Within DFT-r2SCAN, an excess electron self-trapped as a small polaron in ScNbO4 (space group #30) is found to have a self-trapping energy EST of 0.51 eV, a trap level below the conduction band edge of 1.30 eV, a distortion energy E_dist of 0.79 eV and an activation energy for hopping of 0.11 eV.